First-principles data

formula & space group & case & method & remark & result \\
\hline
monoclinic Ba₆SeTe₅ & C2/m, monoclinic & 300 K & r2SCAN+rVV10 & - & cubic forces at classical thermal displacements percent of harmonic 20; four phonon percent of heat carrying phonons scattering 14 \\
tetragonal BiGd₂O₂ & I4/mmm, tetragonal & (103) surface plane & r²SCAN & - & work function 3.31 eV \\
orthorhombic C₂NbTi & Pmmn, orthorhombic & - & HSE & - & energy of formation -0.89 eV/atom \\
monoclinic AgGaHg₂SSe₃ & Cm, monoclinic & - & GGA-PBEsol & - & shear modulus (Hill average) 16.60 GPa; Young's modulus (Hill average) 45.35 GPa; highest zone-centre vibration of the computed cell 310.5 cm⁻¹; energy of mixing from AgHg2GaSe4 and AgHg2GaS4 in the I-42m structure 2.154 meV/atom; Poisson's ratio (Hill average) 0.366; longitudinal speed of sound in a polycrystal 3.378 km/s \\
hexagonal CuPb₃Zr₅ & P6₃/mcm, hexagonal & - & r²SCAN & - & interband ε2 (3 eV) 14; interband ε2 (5 eV) 13 \\
tetragonal CrH₅Rb₂ & P4/mmm, tetragonal & - & DFT-LDA & not the ground state; doubtful: it includes the strain energy of another functional's geometry & energy of formation -0.14 eV/atom \\
orthorhombic BaMg₆ & Pnma, orthorhombic & - & r²SCAN & - & plasma frequency 2.50 eV; rms Fermi velocity 3.95 ×10⁵ m/s; resistivity times mean free path 34.3 ×10⁻¹⁶ Ω m²; lowest plasma frequency 2.21 eV; highest plasma frequency 2.81 eV; resistivity times mean free path along best axis 27.9 ×10⁻¹⁶ Ω m² \\
cubic CrMoV₂ & Fm-3m, cubic & uniaxial strain ε = +0.75% along [110] & MACE-MPA-0 (machine-learned potential) & - & lowest optical phonon at the zone centre (negative if imaginary) 242.8 cm⁻¹ \\
tetragonal Ag₂AlInSe₄ & I-4, tetragonal & silver on the indium site & HSE & - & transition level above valence band (0/-1) 0.51 eV; transition level below conduction band (0/-1) 1.09 eV; transition level above valence band (-1/-2) 1.03 eV; transition level below conduction band (-1/-2) 0.58 eV \\
rhombohedral Na₃InF₆ (sodium hexafluoroindate) & R-3, rhombohedral & - & r²SCAN & - & nearest neighbours (In–F) 2.08 Å; nearest neighbours (Na–F) 2.23 Å \\
LiYSiO4 & P21/c & - & r²SCAN & - & energy above hull 0.0 meV/atom; cohesive energy 6.37 eV/atom; density 3.76 g/cm³ \\
Cu5Ga & R32 & - & r²SCAN & - & states at the Fermi level per eV per atom of its element (Cu 3d) 0.092; states at the Fermi level per eV per atom of its element (Ga 4s) 0.080; states at the Fermi level per eV per atom of its element (Ga 4p) 0.42 \\